[r2SCAN on a learned potential's paths] trigonal niobium subcarbide (Nb2C) (space group P-3m1), vacancy-mediated Nb self-diffusion, path: the easiest that leads in all three directions: migration barrier in all three directions = 4.48 eV
[r2SCAN+rVV10 on a learned potential's paths] rhombohedral antimony(III) selenide (space group R-3m), vacancy-mediated Sb self-diffusion, ion charge: 3, path: the easiest that leads in all three directions: migration barrier in all three directions = 1.70 eV